First-principles data

K2NaCuF6 (Fm-3m) | vdW-DF2 (remark: not the ground state) | volume of the conventional unit cell (40 atoms): 586.3 Å³
LuCuS2 (P3m1) | BLYP | cell volume: 83.88 Å³ | number of formula units Z: 1
Na2DyBiSe4 (P2/m) | r2SCAN+rVV10 | cell volume V (8 atoms): 205.9 Å³ | volume per atom: 25.74 Å³
K2Co2Ge2O7 (Ama2) | PBE+U | unit cell volume (Z = 4): 803.4 Å³ | volume per atom: 15.45 Å³